Calculated properties

Within r²SCAN, CaIrCuGe2 (I-4m2) is found to have an interband ε2 (3 eV) of 9.1 and an interband ε2 (5 eV) of 6.8.
Within r²SCAN, La₄Mg₅Ge₆ (Cmc2₁) is found to have an interband ε2 (3 eV) of 16 and an interband ε2 (5 eV) of 7.9.
CsCl-type MgPd was studied in r²SCAN, where its interband ε2 (3 eV) equals 6.4 and its interband ε2 (5 eV) equals 3.8.
AlB2-type BaGa2 (P6/mmm) was studied in r²SCAN, where its interband ε2 (3 eV) equals 12 and its interband ε2 (5 eV) equals 8.0.
Pd₅Pt₂Cu (I4/mmm) was studied in r²SCAN, where its interband ε2 (0.5 eV) equals 139, its interband ε2 (0.75 eV) equals 72, its interband ε2 (1 eV) equals 50, its interband ε2 (1.25 eV) equals 38, its interband ε2 (1.5 eV) equals 30 and its interband ε2 (2 eV) equals 18.
Mn3C (Cmcm) was studied in r²SCAN, where its interband ε2 (3 eV) equals 19 and its interband ε2 (5 eV) equals 9.9.
Within r2SCAN+rVV10, Ag₂AuSbSe₄ (I4̄) is found to have an interband ε2 (0.5 eV) of 9.8, an interband ε2 (0.75 eV) of 16, an interband ε2 (1 eV) of 14, an interband ε2 (1.25 eV) of 7.9, an interband ε2 (1.5 eV) of 5.3 and an interband ε2 (2 eV) of 3.5.
Within r²SCAN, CaLaAu₄Zn₂ (P4/mmm) is found to have an interband ε2 (0.5 eV) of 105, an interband ε2 (0.75 eV) of 54, an interband ε2 (1 eV) of 35, an interband ε2 (1.25 eV) of 30, an interband ε2 (1.5 eV) of 21 and an interband ε2 (2 eV) of 10.
Within r²SCAN, Cu₂Ag₂Zn₃ (C2/m) is found to have an interband ε2 (3 eV) of 9.9 and an interband ε2 (5 eV) of 3.7.
Within r²SCAN, Nb₂Rh₃In (P4/mmm) is found to have an interband ε2 (3 eV) of 18 and an interband ε2 (5 eV) of 13.
Sc₄Bi₂SbAs (P2/m) was studied in r2SCAN+rVV10, where its interband ε2 (0.5 eV) equals 9.0, its interband ε2 (0.75 eV) equals 9.5, its interband ε2 (1 eV) equals 14, its interband ε2 (1.25 eV) equals 17, its interband ε2 (1.5 eV) equals 16 and its interband ε2 (2 eV) equals 13.
Within r²SCAN, BaPtZnIn₂ (P4/nmm) is found to have an interband ε2 (3 eV) of 8.1 and an interband ε2 (5 eV) of 4.7.
Within r²SCAN, LaPd₃Zn₂ (P6/mmm) is found to have an interband ε2 (3 eV) of 8.9 and an interband ε2 (5 eV) of 6.6.
La₂Pd₃PtSi₄ (P4̄m2) was studied in r²SCAN, where its interband ε2 (3 eV) equals 8.1 and its interband ε2 (5 eV) equals 7.5.
Within r2SCAN+rVV10, SrCu₂Sb₂O₄Se₂ (I4/mmm) is found to have an interband ε2 (3 eV) of 2.8 and an interband ε2 (5 eV) of 5.1.
Within r²SCAN, Mg6PtCu5 (Cmmm) is found to have an interband ε2 (0.5 eV) of 70, an interband ε2 (0.75 eV) of 33, an interband ε2 (1 eV) of 26, an interband ε2 (1.25 eV) of 16, an interband ε2 (1.5 eV) of 16 and an interband ε2 (2 eV) of 14.
Within r²SCAN, Ti₆MoRh₅ (Cmmm) is found to have an interband ε2 (3 eV) of 19 and an interband ε2 (5 eV) of 13.
Within r²SCAN, HfWCr₄ (F4̄3m) is found to have an interband ε2 (0.5 eV) of 51, an interband ε2 (0.75 eV) of 30, an interband ε2 (1 eV) of 24, an interband ε2 (1.25 eV) of 28, an interband ε2 (1.5 eV) of 38 and an interband ε2 (2 eV) of 48.
Within r²SCAN, NbVPd (P1̄) is found to have an interband ε2 (3 eV) of 20 and an interband ε2 (5 eV) of 10.
Within r²SCAN, CaZn2In (Pmma) is found to have an interband ε2 (3 eV) of 11 and an interband ε2 (5 eV) of 4.4.
Y4ScIn2 (R-3m) was studied in r²SCAN, where its interband ε2 (3 eV) equals 11 and its interband ε2 (5 eV) equals 5.9.
Within r²SCAN, TaPt₅ (Cmmm) is found to have an interband ε2 (3 eV) of 24 and an interband ε2 (5 eV) of 8.0.
MgZnIn14 (P4/mmm) was studied in r²SCAN, where its interband ε2 (0.5 eV) equals 197, its interband ε2 (0.75 eV) equals 91, its interband ε2 (1 eV) equals 57, its interband ε2 (1.25 eV) equals 56, its interband ε2 (1.5 eV) equals 33 and its interband ε2 (2 eV) equals 13.
Within r2SCAN+rVV10, NiGe4 (P4/mmm) is found to have an interband ε2 (3 eV) of 19 and an interband ε2 (5 eV) of 8.1.